Crystal & Symmetry & Theory & Unit cell volume (Z = 1) [Å³] & Volume per atom [Å³] \\
\hline
NiPd$_7$Cu$_2$Ag$_2$ & No. 1 & DFT-PBEsol & 169.1 & 14.09 \\